First-principles data

AlB2-type MnB2 (space group P6/mmm), on the r2SCAN structure by RPA → cohesive energy (E<sub>c</sub>) 4.85 eV per atom
C<sub>12</sub>H<sub>13</sub>ClN<sub>2</sub>O (space group #31) by r2SCAN+rVV10 shifted to the HSE06 gap → zero-frequency electronic refractive index 1.72, high-frequency dielectric constant ε<sub>∞</sub> 2.97, real part of the complex refractive index at 589 nm 1.77, static electronic birefringence 0.161, birefringence value (Δn) at λ = 589 nm 0.185, V-number 24
ScRh<sub>5</sub>In<sub>4</sub> (space group #123) by r²SCAN → Re(ε) at 633 nm 1.0, ε″(633 nm) 17
K<sub>2</sub>CuNbSe<sub>4</sub> (space group #70), at 300 K by r2SCAN+rVV10 → median velocity of phonons carrying heat along the best-conducting direction 1.6 km/s, median phonon lifetime (heat-carrying modes, κ<sub>max</sub> direction) 2.4 ps
Sr2Si2Se5 (space group P21/c) by r2SCAN+rVV10 shifted to the HSE06 gap → RI at 589 nm (almost normal to the bc plane) 2.59, refractive index along the b axis at 589 nm 2.64, refractive index n for 589 nm light polarised at 5° to the c axis 2.67
Mn17Fe12 (space group I-43m) by PBEsol+DMFT at 600 K with a fixed double counting → magnetic-ion character at the poorer band edge in DMFT, set to 0 if gapless or if a wide band determines the gap 0.00 %, average long-lived magnetic moment of the Mn atoms from DMFT 3.22 Bohr magnetons
SrFe2(SO3)4 (space group P2/m), at 600 K by r2SCAN+U → lattice thermal conductivity (k<sub>L</sub>) 1.8 W/(m K), monoisotopic lattice thermal conductivity 1.8 W/(m K), lattice thermal conductivity κ<sub>L</sub> for 100 nm grains 1.6 W/(m K), phonon thermal diffusivity D<sub>ph</sub> 0.65 mm²/s, constant-volume heat capacity 2.69 MJ/(m³ K), heat-capacity-weighted anharmonic linewidth-to-frequency ratio in percent 6.1
LaNi2Pt3 (space group P6/mmm) by r²SCAN → Curie–Weiss θ 2.8 K